DFT results

## ScMnPd2 [P4/mmm]
r²SCAN results
interband ε2 (0.5 eV): 32
interband ε2 (0.75 eV): 22
interband ε2 (1 eV): 28
interband ε2 (1.25 eV): 25
interband ε2 (1.5 eV): 18
interband ε2 (2 eV): 14

## Rb2HgSe2 [#72]
r²SCAN+SOC results
valence split off energy: 0.28 eV
valence spin splitting: 0.00 meV
valence spin splitting coefficient α: 0.00 eV Å
conduction spin splitting: 0.00 meV
conduction spin splitting coefficient α: 0.00 eV Å

## Mg6SeS5 [#12], holes in the valence band
HSE06+SOC results
Seebeck coefficient at 600 K (doping 1e+18 per cm³): 711 μV/K
Seebeck coefficient at 600 K (doping 1e+19 per cm³): 513 μV/K
Seebeck coefficient at 600 K (doping 1e+20 per cm³): 319 μV/K
Seebeck coefficient at 600 K (doping 1e+21 per cm³): 145 μV/K

## LiInF4 [#65]
PBEsol results
hole mass (harmonic mean over directions): 1.722 m_e
shear modulus (Hill average): 27.59 GPa
Young's modulus (Hill average): 71.67 GPa
Poisson's ratio (Hill average): 0.299
longitudinal speed of sound in a polycrystal: 4.623 km/s

## hexagonal MgTe (10-10)/TiO2 (100) [P42/mnm] junction
r²SCAN+rVV10 results
work of separation: 0.49 J/m²
shortest distance across: 1.99 Å
interface dipole: 0.24 eV

## thorium orthosilicate (ThSiO4) [#14]
HSE06 results
electronic permittivity: 3.62
refractive index: 1.90
birefringence: 0.021
reflectance below the gap: 0.097
electronic polarisability: 8.30 Å³ per formula unit
experiment: refractive index 1.9 (huttonite (monazite type), single crystal, at 589 nm, mean index, natural mineral)

## ZnAlSbTe [R3m], V on Al's site
the study of a defect in HSE06 (in r²SCAN+rVV10's lattice) results
defect's acceptor level by HSE06, above the valence-band top: 1.10 eV
defect's deepest level by HSE06, from the nearer band edge: 0.95 eV

## magnesium indium sulfide (MgIn2S4) [#227], sulfur interstitial, under the most favorable growth conditions for the defect
r²SCAN with HSE06 band edges results
remark: further charges may be stable
formation energy with Fermi level at valence band top (charge +4): -1.00 eV
formation energy with Fermi level at valence band top (charge +3): -0.31 eV
formation energy with Fermi level at valence band top (charge +2): -0.05 eV
formation energy with Fermi level at valence band top (charge +1): 0.50 eV
formation energy with Fermi level at valence band top (charge 0): 1.50 eV
formation energy with Fermi level at valence band top (charge -1): 4.68 eV

## P-copper tungsten sulfide
r²SCAN+rVV10 and r²SCAN results
electron Frohlich coupling: 0.165
electron polaron binding: 7.7 meV
electron polaron mass: 1.1 m_e
hole Frohlich coupling: 0.169
hole polaron binding: 7.8 meV
hole polaron mass: 1.1 m_e

## MgY2CoO6 [R-3], (11-20) surface, 10.8 Å film
PBEsol results
density of states within about 0.2 eV of the Fermi level: 0.482 states/eV per atom
spin polarisation near the Fermi level: -94.13 %
largest spin moment on one atom: 1.901 μB

## Cr2TiSe4 [#8]
r²SCAN results
formation energy: -1.0 eV/atom

## bütschliite K2Ca(CO3)2
PBEsol results
formation energy: -2.1 eV/atom

## sodium trioxovanadate(V) (NaVO3) [#161]
r²SCAN results
density: 3.78 g/cm³
energy above competing phases: 64 meV/atom
cohesive energy: 5.29 eV/atom
experiment: NaVO3 (β, metamunirite, Pnma): density 2.92 g/cm³ (calculated from unit cell, X-ray)

## tetragonal Nb4N5 (001)/tetragonal HgCdTe2 (100) [zincblende (110)] interface
r²SCAN+rVV10 with HSE06 band edges results
remark: this method failed a lab check: a barrier's change between two metals on one substrate
electron barrier: -0.21 eV
hole barrier: 0.64 eV

## SnNb3(PO4)6 [R3]
HSE06 results
sizes of the largest moments within atomic spheres (Nb): 0.48 μB

## Fe2Ge [#189]
r²SCAN results
unscreened plasma energy of free electrons: 3.35 eV
least unscreened plasma energy over polarisations: 3.10 eV
lowest plasmon: 20.59 eV
plasmonic quality −ε1/ε2 at 633 nm: 0.28
sunlight absorbed by an opaque piece: 39 %
daylight through a 10 nm film: 23 %

## Nb2W2S3Se5 [#6]
HSE06+D3(BJ) results
density of states within about 0.4 eV of the Fermi level: 0.296 states/eV per atom

## Y3Au4 [#148]
r²SCAN results
states at Fermi level with spin-orbit coupling: 0.48 per eV per atom

## A15 Nb3Bi(221) slab
r²SCAN results
surface energy: 1.9 J/m2

## MoVSe2Te2 [Pm], sheet, 2 layers
r²SCAN+rVV10 results
remark: doubtful
work function: 5.3 eV

## TiAl2Si [#139]
r²SCAN results
permittivity at 633 nm (ε1): 14
permittivity at 633 nm (ε2): 33

## SrGaGeH [#156]
r²SCAN results
shear modulus: 43.7 GPa
Young's modulus: 103 GPa
Poisson ratio: 0.18
density: 5.00 g/cm³
hydrostatic bulk modulus: 50.4 GPa
universal anisotropy index: 0.83

## SrAg2GeTe4 [#23]
r²SCAN+rVV10 results
shear modulus: 12.6 GPa
Young's modulus: 33.6 GPa
Poisson ratio: 0.33
density: 6.04 g/cm³
hydrostatic bulk modulus: 31.1 GPa
universal anisotropy index: 0.91

## BaPdO2 [Cmcm]
r²SCAN results
remark: elastically unstable
elastic constant (C44): 18.5 GPa
elastic constant (C55): -19.2 GPa
elastic constant (C66): 37.8 GPa